Simulation summary

Q: What does r2SCAN give for La2Ni2Ga (Immm)?
A: The energy width ΔE of the hyperbolic window is 0.00 eV and the average interband dielectric loss factor ε″ over the 800–2500 nm band is 39.

Q: What does r2SCAN+rVV10 give for Y4Te7 (yttrium telluride) (P-42m, tetragonal)?
A: The energy width ΔE of the hyperbolic window is 1.00 eV and the average interband dielectric loss factor ε″ over the 800–2500 nm band is 1.9.

Task: estimate the r2SCAN result for intermetallic Y2PtZn (Amm2, orthorhombic).
Answer: energy width ΔE of the hyperbolic window 0.00 eV and average interband dielectric loss factor ε″ over the 800–2500 nm band 44

Q: What does r2SCAN give for intermetallic LaMg9Ag3 (C2/m, monoclinic)?
A: The energy width ΔE of the hyperbolic window is 0.00 eV and the average interband dielectric loss factor ε″ over the 800–2500 nm band is 52.

Q: What does r2SCAN give for intermetallic Ca3Zn2Al9 (Immm, orthorhombic)?
A: The energy width ΔE of the hyperbolic window is 0.00 eV and the average interband dielectric loss factor ε″ over the 800–2500 nm band is 48.

Q: What does r2SCAN give for intermetallic Ag2ZnIn (P4mm, tetragonal)?
A: The energy width ΔE of the hyperbolic window is 0.00 eV and the average interband dielectric loss factor ε″ over the 800–2500 nm band is 32.

Q: What does r2SCAN give for Cu5Sn (C2/m)?
A: The energy width ΔE of the hyperbolic window is 0.00 eV and the average interband dielectric loss factor ε″ over the 800–2500 nm band is 22.

Task: estimate the r2SCAN result for intermetallic Sc3HfCu4 (R-3m, rhombohedral).
Answer: energy width ΔE of the hyperbolic window 0.00 eV and average interband dielectric loss factor ε″ over the 800–2500 nm band 28

Q: What does r2SCAN give for La2Al3Si4 (lanthanum aluminum silicide) (Cmce, orthorhombic)?
A: The energy width ΔE of the hyperbolic window is 0.00 eV and the average interband dielectric loss factor ε″ over the 800–2500 nm band is 43.

Task: estimate the r2SCAN result for intermetallic La3Au4Zn2 (Amm2, orthorhombic).
Answer: energy width ΔE of the hyperbolic window 0.00 eV and average interband dielectric loss factor ε″ over the 800–2500 nm band 37

Task: estimate the r2SCAN result for CuAg2In4 (C2/m).
Answer: energy width ΔE of the hyperbolic window 0.00 eV and average interband dielectric loss factor ε″ over the 800–2500 nm band 56

Task: estimate the r2SCAN result for intermetallic Sc2Pd4GaAl (P-3m1, trigonal).
Answer: energy width ΔE of the hyperbolic window 0.00 eV and average interband dielectric loss factor ε″ over the 800–2500 nm band 28

Q: What does r2SCAN give for intermetallic LaAu12Al6 (R-3m, rhombohedral)?
A: The energy width ΔE of the hyperbolic window is 0.00 eV and the average interband dielectric loss factor ε″ over the 800–2500 nm band is 72.

Q: What does r2SCAN+rVV10 give for BaAuSe2 (barium gold selenide) (P4mm, tetragonal)?
A: The energy width ΔE of the hyperbolic window is 0.89 eV and the average interband dielectric loss factor ε″ over the 800–2500 nm band is 3.9.

Task: estimate the r2SCAN result for intermetallic YbMgPd (Pnma, orthorhombic).
Answer: energy width ΔE of the hyperbolic window 0.00 eV and average interband dielectric loss factor ε″ over the 800–2500 nm band 49

Task: estimate the r2SCAN result for intermetallic CaPdZnGa (R3m, rhombohedral).
Answer: energy width ΔE of the hyperbolic window 0.00 eV and average interband dielectric loss factor ε″ over the 800–2500 nm band 25

Q: What does r2SCAN give for SrAg4Al9 (I4/mcm)?
A: The energy width ΔE of the hyperbolic window is 0.00 eV and the average interband dielectric loss factor ε″ over the 800–2500 nm band is 66.

Q: What does r2SCAN give for intermetallic NbIr8 (I4/mmm, tetragonal)?
A: The energy width ΔE of the hyperbolic window is 0.00 eV and the average interband dielectric loss factor ε″ over the 800–2500 nm band is 76.

Task: estimate the r2SCAN+rVV10 result for Sr4Zn3Sb8 (strontium zinc antimonide) (I-42m, tetragonal).
Answer: energy width ΔE of the hyperbolic window 1.19 eV and average interband dielectric loss factor ε″ over the 800–2500 nm band 11

Q: What does r2SCAN give for Mg2Pd2In (P4/mbm)?
A: The energy width ΔE of the hyperbolic window is 0.00 eV and the average interband dielectric loss factor ε″ over the 800–2500 nm band is 35.

Q: What does r2SCAN give for Y2Au2Pb (P42/mnm)?
A: The energy width ΔE of the hyperbolic window is 0.00 eV and the average interband dielectric loss factor ε″ over the 800–2500 nm band is 47.

Q: What does r2SCAN give for intermetallic Mg2In8Ga (P4/mmm, tetragonal)?
A: The energy width ΔE of the hyperbolic window is 0.00 eV and the average interband dielectric loss factor ε″ over the 800–2500 nm band is 85.

Task: estimate the r2SCAN result for intermetallic Sc2AgAl2 (C2/m, monoclinic).
Answer: energy width ΔE of the hyperbolic window 0.00 eV and average interband dielectric loss factor ε″ over the 800–2500 nm band 40

Q: What does r2SCAN+rVV10 give for intermetallic Ca2Sn2Bi (P4/mbm, tetragonal)?
A: The energy width ΔE of the hyperbolic window is 0.00 eV and the average interband dielectric loss factor ε″ over the 800–2500 nm band is 26.

Q: What does r2SCAN give for MnNi5As (P4/mmm)?
A: The energy width ΔE of the hyperbolic window is 0.00 eV and the average interband dielectric loss factor ε″ over the 800–2500 nm band is 39.

Q: What does r2SCAN+rVV10 give for La4As2Cl3 (P-3m1)?
A: The energy width ΔE of the hyperbolic window is 0.33 eV and the average interband dielectric loss factor ε″ over the 800–2500 nm band is 14.

Task: estimate the r2SCAN result for Ca8Pt2Bi (C2/m).
Answer: energy width ΔE of the hyperbolic window 0.00 eV and average interband dielectric loss factor ε″ over the 800–2500 nm band 29

Task: estimate the r2SCAN result for Y2Ni4CuP3 (yttrium nickel copper phosphide) (P-4m2, tetragonal).
Answer: energy width ΔE of the hyperbolic window 0.00 eV and average interband dielectric loss factor ε″ over the 800–2500 nm band 32

Q: What does r2SCAN give for intermetallic ScIn4 (I4/m, tetragonal)?
A: The energy width ΔE of the hyperbolic window is 0.00 eV and the average interband dielectric loss factor ε″ over the 800–2500 nm band is 62.

Q: What does r2SCAN give for intermetallic Ta3Ag (Cmmm, orthorhombic)?
A: The energy width ΔE of the hyperbolic window is 0.00 eV and the average interband dielectric loss factor ε″ over the 800–2500 nm band is 47.

Task: estimate the r2SCAN result for intermetallic CuAl (Pmmn, orthorhombic).
Answer: energy width ΔE of the hyperbolic window 0.00 eV and average interband dielectric loss factor ε″ over the 800–2500 nm band 45

Task: estimate the r2SCAN result for intermetallic Mg6Zn2Ga (Immm, orthorhombic).
Answer: energy width ΔE of the hyperbolic window 0.00 eV and average interband dielectric loss factor ε″ over the 800–2500 nm band 78